According to r²SCAN, rhombohedral Ca2Ni6GeC in R-3m, rhombohedral has a spectral width of the indefinite-permittivity range of 0.00 eV and an average interband dielectric loss factor ε″ over the 800–2500 nm band of 44.
At the r²SCAN level, Ir3PtGa4 in P4/mmm shows a spectral width of the indefinite-permittivity range of 0.00 eV and an average interband dielectric loss factor ε″ over the 800–2500 nm band of 27.
According to r²SCAN, Ca2MgIn3 in Fmmm has a spectral width of the indefinite-permittivity range of 0.14 eV and an average interband dielectric loss factor ε″ over the 800–2500 nm band of 33.
According to r²SCAN, tetragonal Ca2Pd3Ge4Si in P-4m2, tetragonal has a spectral width of the indefinite-permittivity range of 0.00 eV and an average interband dielectric loss factor ε″ over the 800–2500 nm band of 35.
According to r²SCAN, VW2Mo2 in C2/m has a spectral width of the indefinite-permittivity range of 0.00 eV and an average interband dielectric loss factor ε″ over the 800–2500 nm band of 37.
According to r²SCAN, orthorhombic NiSn in Pbam, orthorhombic has a spectral width of the indefinite-permittivity range of 0.00 eV and an average interband dielectric loss factor ε″ over the 800–2500 nm band of 31.
According to r²SCAN, hexagonal Sc4CuC2S in P-6m2, hexagonal has a spectral width of the indefinite-permittivity range of 0.00 eV and an average interband dielectric loss factor ε″ over the 800–2500 nm band of 8.9.
At the r²SCAN+rVV10 level, SrPtSb-type BaPtAs shows a spectral width of the indefinite-permittivity range of 0.53 eV and an average interband dielectric loss factor ε″ over the 800–2500 nm band of 9.2.
According to r²SCAN, orthorhombic GaAl3 in Pmmm, orthorhombic has a spectral width of the indefinite-permittivity range of 0.00 eV and an average interband dielectric loss factor ε″ over the 800–2500 nm band of 56.
According to r²SCAN, tetragonal Sc5Mg4Rh in P4/mmm, tetragonal has a spectral width of the indefinite-permittivity range of 0.00 eV and an average interband dielectric loss factor ε″ over the 800–2500 nm band of 27.
At the r²SCAN level, orthorhombic Ca3ZnIn2 in Cmmm, orthorhombic shows a spectral width of the indefinite-permittivity range of 0.00 eV and an average interband dielectric loss factor ε″ over the 800–2500 nm band of 12.
At the r²SCAN level, Zn2Ga8Al in C2/m shows a spectral width of the indefinite-permittivity range of 0.00 eV and an average interband dielectric loss factor ε″ over the 800–2500 nm band of 75.